First-principles data

We ran r2SCAN on CrFePd6 (space group P4/mmm, #123) and found that its magnetic moment is 0.00 μB per atom.
We ran r2SCAN on EuHgPb(10-10) surface (space group P63mc, #186) (film thickness 8.6 Å) and found that its magnetic moment is 2.41 μB per atom.
When CoRhF6 (space group C2, #5) is calculated with r2SCAN+U, the magnetic moment is 0.50 μB per atom.
When Mg7Al22O40 (space group Cm, #8) is calculated with r2SCAN, the magnetic moment is 0.00 μB per atom.
When CoCu2 (space group P2/m) is calculated with LDA, the magnetic moment is 0.52 μB per atom.
When Mn2Pd2Au (space group C2/m) is calculated with r2SCAN, the magnetic moment is 0.00 μB per atom.
When Mn2O3 (space group Pbca, #61) is calculated with RPBE (remark: in its own antiferromagnetic order), the magnetic moment is 0.00 μB per atom.
We ran r2SCAN on Cu4O (space group Pma2, #28) and found that its magnetic moment is 0.00 μB per atom.
We ran r2SCAN+U on Rb2PaPuO6 (space group P4/mmm, #123) and found that its magnetic moment is 0.00 μB per atom.
When LiPaNSe (space group R-3m, #166) is calculated with r2SCAN, the magnetic moment is 0.00 μB per atom.
When Cu3O2(SeO4) (space group Cmc21, #36) is calculated with r2SCAN, the magnetic moment is 0.10 μB per atom.
When MgBe4Se5 (space group P21, #4) is calculated with r2SCAN+rVV10, the magnetic moment is 0.00 μB per atom.
We ran r2SCAN+rVV10 on Li2NiOF2 (space group I4/mmm, #139) and found that its magnetic moment is 0.00 μB per atom.
When CoPtGa2Te6 (space group P21/m, #11) is calculated with r2SCAN+rVV10, the magnetic moment is 0.00 μB per atom.
When CrV(PO4)2F2 (space group P-1, #2) is calculated with r2SCAN+U, the magnetic moment is 0.21 μB per atom.
We ran r2SCAN+rVV10 on C14H6Cl2CuN2O8 (space group P-1, #2) and found that its magnetic moment is 0.00 μB per atom.
When ScTi2AsO6 (space group R3, #146) is calculated with MS0, the magnetic moment is 0.20 μB per atom.
We ran r2SCAN on FeNi4Zn3 (space group P4/mmm, #123) (+2% biaxial (001) strain at constant perpendicular cell length) and found that its magnetic moment is 0.49 μB per atom.
We ran r2SCAN on Mg6FeO8 (space group Fm-3m) and found that its magnetic moment is 0.27 μB per atom.
We ran r2SCAN+U on FeNbO4 (space group Pbcn, #60) and found that its magnetic moment is 0.00 μB per atom.
When La3MgIn2 (space group P4/mmm, #123) is calculated with r2SCAN, the magnetic moment is 0.06 μB per atom.
When Bi3AsTe6 (space group R3m, #160) is calculated with r2SCAN+D4, the magnetic moment is 0.00 μB per atom.
We ran r2SCAN+U on Na7Fe3O8 (space group P-1, #2) and found that its magnetic moment is 0.00 μB per atom.
We ran rMS-RPBEl on Cr5Ni (space group Cmmm, #65) (remark: doubtful) and found that its magnetic moment is 0.60 μB per atom.
We ran r2SCAN+U on Ba2V2O5 (space group P4/mmm, #123) and found that its magnetic moment is 0.00 μB per atom.
When Ce2Ru2Al2C (space group C2/m, #12) (-1% strain applied along the [100] axis) is calculated with PBEsol, the magnetic moment is 0.12 μB per atom.
When VPtSSe3 (space group Pm, #6) is calculated with LDA, the magnetic moment is 0.15 μB per atom.
We ran r2SCAN on Ge2Te3 (space group P-31m) and found that its magnetic moment is 0.00 μB per atom.
When BaZnCl4 (space group Pbcn) is calculated with r2SCAN+rVV10, the magnetic moment is 0.00 μB per atom.
When MnFeCoNi9 (space group P4mm, #99) is calculated with WC, the magnetic moment is 1.14 μB per atom.
We ran r2SCAN+U+rVV10 on K2AgNiBr6 (space group I4/m, #87) and found that its magnetic moment is 0.10 μB per atom.
We ran r2SCANh on Zn16Ti7SnO32 (space group C2, #5) and found that its magnetic moment is 0.00 μB per atom.